{"compound": "a-Be0.8Si0.2O1.2/Si interface", "method": "r²SCAN with hybrid band edges", "remark": "a learned potential made the glass; this method failed its lab check", "electron injection barrier [eV]": 2.344, "hole injection barrier [eV]": 4.894}
{"compound": "amorphous Si0.7Mg0.3O1.03N0.44 on monolayer MoS2", "method": "r²SCAN with hybrid band edges", "remark": "a learned potential made the glass; this method failed its lab check", "electron injection barrier [eV]": 2.548, "hole injection barrier [eV]": 1.61}
{"compound": "film of Ni3Sn4 (001) (C2/m) on In6WO12 (11-20) (R-3)", "method": "r²SCAN+rVV10 with HSE06 band edges", "remark": "this method failed a lab check: a barrier's change between two metals on one substrate", "Schottky barrier Φ_n [eV]": 0.670, "Schottky barrier Φ_p [eV]": 3.05}
{"compound": "film of ScAl3 (111) (Pm-3m) on La2O3 (0001) (P-3m1)", "method": "r²SCAN+rVV10 with HSE06 band edges", "remark": "this method failed a lab check: a barrier's change between two metals on one substrate", "Schottky barrier Φ_n [eV]": 1.06, "Schottky barrier Φ_p [eV]": 4.22}
{"compound": "C49-TiSi2/ZnTe (001) metal-semiconductor junction", "method": "r²SCAN with HSE06 band edges", "remark": "this method failed a lab check: a barrier's change between two contacts on one III–V crystal; this method failed a lab check: a barrier's change between two nitrides or other such compounds on Si or Ge", "Schottky barrier Φ_n [eV]": 1.08, "Schottky barrier Φ_p [eV]": 0.88}
{"compound": "LaPt2/InP (100) metal-semiconductor junction", "method": "r²SCAN with HSE06 band edges", "remark": "this method failed its lab check", "Schottky barrier Φ_n [eV]": 0.14, "Schottky barrier Φ_p [eV]": 1.19}
{"compound": "film of In (001) (I4/mmm) on PdSe (100) (P42/mbc)", "method": "r²SCAN+rVV10 with HSE06 band edges", "remark": "this method failed a lab check: a barrier's change between two metals on one substrate", "Schottky barrier Φ_n [eV]": 0.174, "Schottky barrier Φ_p [eV]": 0.734}
{"compound": "monolayer h-BN on Ca2N", "method": "r²SCAN+rVV10 with HSE06 band edges", "Schottky barrier Φ_n [eV]": 1.937, "Schottky barrier Φ_p [eV]": 3.684}
{"compound": "Hf (10-10)–ML WS2 interface", "method": "r²SCAN+rVV10 with HSE06 band edges", "remark": "the sheet didn't stay whole; this method failed a lab check: a barrier's change between two contacts, against spectra", "Schottky barrier Φ_n [eV]": 1.221, "Schottky barrier Φ_p [eV]": 0.845}
{"compound": "Rh(111) on MgGa2O4(001) (spinel structure)", "method": "r²SCAN+rVV10 with HSE06 band edges", "Schottky barrier Φ_n [eV]": 1.91}
{"compound": "film of Fe3Al2Si4 (001) (Cmcm) on Tl2O (0001) (R-3m)", "method": "r²SCAN+rVV10 with HSE06 band edges", "remark": "this method failed a lab check: a barrier's change between two metals on one substrate", "Schottky barrier Φ_n [eV]": -0.24, "Schottky barrier Φ_p [eV]": 1.20}
{"compound": "Pt on Cd2SeTe(001)", "method": "r²SCAN with HSE06 band edges", "remark": "this method failed a lab check: a barrier's change between two contacts on one III–V crystal; this method failed a lab check: a barrier's change between two nitrides or other such compounds on Si or Ge", "Schottky barrier Φ_n [eV]": 0.16, "Schottky barrier Φ_p [eV]": 0.94}
{"compound": "ScSi/Si (110) metal-semiconductor junction, with Sb segregation", "method": "r²SCAN with HSE06 band edges", "remark": "this method failed its lab check", "Schottky barrier Φ_n [eV]": 0.31, "Schottky barrier Φ_p [eV]": 0.81}
{"compound": "film of AuSn4 (010) (Ccce) on YNiSb (110) (F-43m), lattice match 2", "method": "r²SCAN+rVV10 with HSE06 band edges", "remark": "this method failed a lab check: a barrier's change between two metals on one substrate", "Schottky barrier Φ_n [eV]": 0.240, "Schottky barrier Φ_p [eV]": 0.161}
{"compound": "film of TaB (111) (Cmcm) on GaGeTe (0001) (R-3m)", "method": "r²SCAN+rVV10 with HSE06 band edges", "remark": "this method failed a lab check: a barrier's change between two metals on one substrate", "Schottky barrier Φ_n [eV]": 0.19, "Schottky barrier Φ_p [eV]": 0.62}
{"compound": "film of ThN (100) (Fm-3m) on Zn2V2O7 (110) (C2/m)", "method": "r²SCAN+rVV10 with HSE06 band edges", "remark": "this method failed a lab check: a barrier's change between two metals on one substrate", "Schottky barrier Φ_n [eV]": 0.35, "Schottky barrier Φ_p [eV]": 3.11}